Calculated properties

PBEsol predicts that Ti3FeTe6 [R-3, rhombohedral] has a volume of the conventional unit cell (hexagonal axes, 30 atoms) of 662.0 Å³. PBEsol gives ordered Sc0.5In0.5N [P-6m2, hexagonal] a unit cell volume (4 atoms) of 55.70 Å³. rev-vdW-DF2 gives MgZrCu [P4/nmm, tetragonal] a unit cell volume (6 atoms) of 113.6 Å³. r2SCANh predicts that bixbyite indium(III) oxide has a unit cell volume of 1038 Å³ and a number of formula units Z of 16. PBEsol+U gives SrFeRuO6 [P312] (remark: doubtful: the cell isn't fully relaxed) a cell volume of 121.5 Å³ and a number of atoms in the cell of 9. optB88-vdW gives MoPt2-type VPt2 [Immm, orthorhombic] a conventional cell volume of 88.44 Å³, a number of formula units Z of 2 and a volume per atom of 14.74 Å³. PBE predicts that ScGaIn2O6 [R3, rhombohedral] has a volume of the conventional unit cell (hexagonal axes) of 382.1 Å³ and a number of formula units Z of 3. r2SCAN gives CaIr2Al3 [Cmcm, orthorhombic] a volume of the unit cell (24 atoms) of 434.9 Å³ and a volume per atom of 18.12 Å³.